{"formula": "Co₂Sc₃Si₃", "sg": "No. 63", "case": "zinc on the silicon site (next to 3 Co, 5 Sc and 1 Si), sublattice concentration 1/18", "xc": "PET-OMat-S (machine-learned potential)", "substitution energy [eV]": 1.47}
{"formula": "CuY₃SiS₇", "sg": "No. 173", "case": "chlorine on the sulfur site (site 1 of 3), sublattice concentration 1/28", "xc": "r2SCAN+SOC", "remark": "doubtful: it includes the strain energy of another functional's geometry", "substitution energy [eV]": 1.29}
{"formula": "Te4O9", "sg": "R-3", "case": "Hf substituting for Te (6-fold site), 1 in 16", "xc": "r2SCAN+rVV10", "remark": "doubtful", "substitution energy [eV]": -4.67}
{"formula": "chalcopyrite ZnGeP₂", "sg": "No. 122", "case": "boron on the germanium site, sublattice concentration 1/8", "xc": "optPBE-vdW", "remark": "doubtful: it includes the strain energy of another functional's geometry", "substitution energy [eV]": 0.81}
{"formula": "Ni₄Sr₃Sb₄", "sg": "No. 121", "case": "calcium on the strontium site, sublattice concentration 1/9", "xc": "HSE", "remark": "doubtful: it includes the strain energy of another functional's geometry", "substitution energy [eV]": -0.01}
{"formula": "Ga₈P₇As", "sg": "No. 42", "case": "antimony on the phosphorus site (site 3 of 3), sublattice concentration 1/14", "xc": "GGA-PBEsol", "substitution energy [eV]": 1.02}
{"formula": "SrAg6In4", "sg": "P3", "case": "Tl substituting for In (11-fold site), 1 in 12", "xc": "OFR2", "remark": "doubtful: it includes the strain energy of another functional's geometry", "substitution energy [eV]": 0.40}
{"formula": "AlCuTi", "sg": "No. 38", "case": "lithium on the copper site (site 2 of 3), sublattice concentration 1/12", "xc": "GGA-PBEsol", "substitution energy [eV]": 0.95}